First-principles data

Compound	Space group	Theory	Remark	Result
MgCd2ZnTe4	I-4	HSEsol	-	unit cell volume 514.7 Å³; number of formula units Z 2; volume per atom 32.17 Å³
tetragonal intermetallic WRh3Al2	P4/mmm, no. 123	HSE12s	-	cell volume 80.14 Å³; number of formula units Z 1; volume per atom 13.36 Å³
tetragonal As4CdMgSi2	I-4, no. 82	r2SCAN+rVV10	-	unit cell volume (16 atoms) 374.6 Å³; volume per atom 23.41 Å³
Ti3Mo5	Im-3m	SevenNet-l3i5 (machine-learned potential)	-	volume of the unit cell 253.9 Å³; number of atoms in the cell 16
1T-platinum disulfide	P-3m1, no. 164	r2SCAN+rVV10	-	cell volume V 56.01 Å³; number of formula units Z 1
hexagonal HI2La	P63/mmc, no. 194	r2SCAN+rVV10	-	volume of the unit cell 239.3 Å³; number of formula units Z 2; volume per atom 29.91 Å³
orthorhombic AsB5N2P2	Imm2, no. 44	DFT-r2SCAN	-	unit cell volume 190.8 Å³; number of formula units Z 2
Cr5Si	Cmmm	DFT-r2SCAN	-	unit cell volume (Z = 2) 147.2 Å³
hexagonal intermetallic YNi2Zn	P63/mmc, no. 194	SevenNet-0 (machine-learned potential)	-	unit cell volume (8 atoms) 130.3 Å³
hexagonal intermetallic ZrAuAl	P-6m2, no. 187	DFT-r2SCAN	-	volume of the conventional unit cell 55.40 Å³; number of formula units Z 1
monoclinic ordered Mg0.125Zn0.875O	Pm, no. 6	DFT-PBE	-	unit cell volume 199.5 Å³; number of atoms in the cell 16
rhombohedral potassium niobate	R3m, no. 160	optPBE-vdW	-	conventional cell volume (hexagonal axes, Z = 3) 200.7 Å³
MoSeS	P-3m1	GFN1-xTB (tight binding)	doubtful: it relaxed to a cell whose proportions differ from the given one's by over 8%	unit cell volume 114.8 Å³; number of atoms in the cell 6
monoclinic tantalum manganese oxide Ta3MnO8	Cm, no. 8	DFT-PBEsol	not the ground state	conventional cell volume 320.1 Å³; number of atoms in the cell 24
BaGdI5	C2/c	r2SCAN+rVV10	-	unit cell volume 1275 Å³; number of atoms in the cell 28
Cu7Si2	P-3m1	MACE-MPA-0 (machine-learned potential)	-	cell volume (Z = 1) 108.4 Å³
GaAlSb2	R-3m	DFT (LDA)	-	conventional cell volume (hexagonal axes) 273.5 Å³; number of atoms in the cell 12; volume per atom 22.79 Å³
orthorhombic Bi5IO7	-	r2SCAN+rVV10	-	cell volume (Z = 8) 1991 Å³
Ge2Sb2Se5	Cm	DFT (LDA)	-	unit-cell volume (18 atoms) 442.5 Å³
tetragonal potassium zinc oxide K2Zn6O7	P42/mnm, no. 136	DFT-PBEsol	-	unit cell volume (30 atoms) 389.4 Å³
orthorhombic intermetallic CaAgGa3	Cmcm, no. 63	DFT-r2SCAN	-	cell volume V (20 atoms) 401.0 Å³
rhombohedral AlAs2In3Sb2	R3m, no. 160	DFT-HSE06	-	cell volume (hexagonal axes) 724.6 Å³; number of atoms in the cell 24
SnSe	I4/m	CHGNet 0.3.0 (machine-learned potential)	doubtful: it relaxed to a cell whose proportions differ from the given one's by over 8%	unit-cell volume (16 atoms) 536.2 Å³
monoclinic Ba2ClIO	C2/m, no. 12	r2SCAN+rVV10	-	conventional cell volume (Z = 4) 638.4 Å³